Calculated properties

Calculations on hexagonal C2 Cr1 Ta1 in P-6 with PBE yield a unit cell volume of 127.7 Å³ and a number of atoms in the cell of 12.

Calculations on hexagonal C2 Si1 Ti1 in P6_3mc with LAK yield a cell volume of 95.65 Å³, a number of atoms in the cell of 8 and a volume per atom of 11.96 Å³.

Calculations on tetragonal Au4 Ca1 Cd2 in I4/mmm with PBEsol yield a unit-cell volume of 276.2 Å³ and a number of formula units Z of 2.

With r²SCAN, we obtain for Ta4Ru2NiPdSn4 in I-4 a unit cell volume (24 atoms) of 460.6 Å³.

Calculations on tetragonal Ca2 F6 Mn1 in P4_2/mnm with r2SCAN+U+rVV10 yield a unit-cell volume of 265.3 Å³, a number of formula units Z of 2 and a volume per atom of 14.74 Å³.

Calculations on antifluorite Na2O with PBEsol yield a unit-cell volume (12 atoms) of 169.0 Å³ and a volume per atom of 14.09 Å³.

Calculations on W6C5 in C2/m with PBE yield a unit-cell volume (22 atoms) of 241.0 Å³.

Calculations on orthorhombic Br5 Cs2 Pb1 Rb1 in Immm with r2SCAN+rVV10 yield a unit-cell volume (Z = 2) of 798.5 Å³.